DFT results

## LaIrAl2 (R-3m, no. 166)
r2SCAN results
energy above hull: 78 meV/atom
cohesive energy: 5.35 eV/atom
states at Fermi level: 0.67 per eV per atom
unenhanced Sommerfeld coefficient: 6.32 mJ/(mol K²)
density: 7.43 g/cm³
formation energy with spin-orbit coupling: -0.792 eV/atom

## SnTe (Cmcm)
r2SCAN+rVV10 results
energy above hull: 26 meV/atom
cohesive energy: 3.24 eV/atom
states at Fermi level: 0.009 per eV per atom
unenhanced Sommerfeld coefficient: 0.04 mJ/(mol K²)
density: 6.46 g/cm³
formation energy with spin-orbit coupling: -0.244 eV/atom
lab value: SnTe (Fm-3m): cohesive energy 568 kJ/mol (heats of formation), formation enthalpy -60.7 kJ/mol (298 K); SnTe (rock salt, Fm-3m): density 6.4 g/cm³ (300 K)

## Rh5Ir4Cu (P4/mmm, no. 123)
r2SCAN results
energy above hull: 23 meV/atom
cohesive energy: 5.96 eV/atom
states at Fermi level: 1.05 per eV per atom
unenhanced Sommerfeld coefficient: 24.7 mJ/(mol K²)
density: 16.3 g/cm³
formation energy with spin-orbit coupling: -0.011 eV/atom

## Y2IrPtAl4 (Amm2, no. 38)
r2SCAN results
energy above hull: 29 meV/atom
cohesive energy: 5.43 eV/atom
states at Fermi level: 0.54 per eV per atom
unenhanced Sommerfeld coefficient: 10.16 mJ/(mol K²)
density: 7.32 g/cm³
formation energy with spin-orbit coupling: -1.002 eV/atom

## YNi2B (P6222)
r2SCAN results
energy above hull: 13 meV/atom
cohesive energy: 5.41 eV/atom
states at Fermi level: 0.28 per eV per atom
unenhanced Sommerfeld coefficient: 2.64 mJ/(mol K²)
density: 6.73 g/cm³

## Tl2YPaSe4 (P2/m, no. 10)
r2SCAN+rVV10 results
energy above hull: 72 meV/atom
cohesive energy: 4.69 eV/atom
states at Fermi level: 0.23 per eV per atom
unenhanced Sommerfeld coefficient: 4.40 mJ/(mol K²)
density: 7.50 g/cm³
formation energy with spin-orbit coupling: -1.307 eV/atom

## Sc2RuAu (Fm-3m, no. 225)
r2SCAN results
energy above hull: 86 meV/atom
cohesive energy: 5.15 eV/atom
states at Fermi level: 0.54 per eV per atom
unenhanced Sommerfeld coefficient: 5.08 mJ/(mol K²)
density: 9.11 g/cm³
formation energy with spin-orbit coupling: -0.730 eV/atom

## Ag5Ge2O6 (P-31m, no. 162)
r2SCAN results
energy above hull: 72 meV/atom
cohesive energy: 3.86 eV/atom
states at Fermi level: 0.13 per eV per atom
unenhanced Sommerfeld coefficient: 4.2 mJ/(mol K²)
density: 8.01 g/cm³

## Sr2NiCu (R3m, no. 160)
r2SCAN+rVV10 results
energy above hull: 23 meV/atom
cohesive energy: 3.24 eV/atom
states at Fermi level: 0.78 per eV per atom
unenhanced Sommerfeld coefficient: 7.32 mJ/(mol K²)
density: 4.20 g/cm³

## Au2Bi3 (P2_1/m, no. 11)
r2SCAN+rVV10 results
energy above hull: 41 meV/atom
cohesive energy: 3.02 eV/atom
states at Fermi level: 0.43 per eV per atom
unenhanced Sommerfeld coefficient: 5.10 mJ/(mol K²)
density: 12.2 g/cm³
formation energy with spin-orbit coupling: 0.062 eV/atom

## SrRu2Al10 (Cmcm, no. 63)
r2SCAN results
energy above hull: 1 meV/atom
cohesive energy: 4.34 eV/atom
states at Fermi level: 0.33 per eV per atom
unenhanced Sommerfeld coefficient: 10.3 mJ/(mol K²)
density: 4.31 g/cm³

## Rb2UTa3O12 (R-3m, no. 166)
r2SCAN results
energy above hull: 65 meV/atom
cohesive energy: 6.50 eV/atom
states at Fermi level: 0.36 per eV per atom
unenhanced Sommerfeld coefficient: 15.3 mJ/(mol K²)
density: 6.31 g/cm³
formation energy with spin-orbit coupling: -2.909 eV/atom

## MgNiSn2 (Cmcm)
r2SCAN results
energy above hull: 90 meV/atom
cohesive energy: 3.34 eV/atom
states at Fermi level: 0.37 per eV per atom
unenhanced Sommerfeld coefficient: 3.52 mJ/(mol K²)
density: 6.74 g/cm³
formation energy with spin-orbit coupling: -0.113 eV/atom

## Ba2RhAg (Amm2)
r2SCAN results
energy above hull: 47 meV/atom
cohesive energy: 3.30 eV/atom
states at Fermi level: 0.18 per eV per atom
unenhanced Sommerfeld coefficient: 1.68 mJ/(mol K²)
density: 6.36 g/cm³

## Ti5NbFe4 (P4/mmm, no. 123)
r2SCAN results
energy above hull: 22 meV/atom
cohesive energy: 5.01 eV/atom
states at Fermi level: 0.35 per eV per atom
unenhanced Sommerfeld coefficient: 8.3 mJ/(mol K²)
density: 6.75 g/cm³

## Ti5C3As2 (R-3m, no. 166)
r2SCAN results
energy above hull: 6 meV/atom
cohesive energy: 6.21 eV/atom
states at Fermi level: 0.60 per eV per atom
unenhanced Sommerfeld coefficient: 14.0 mJ/(mol K²)
density: 5.60 g/cm³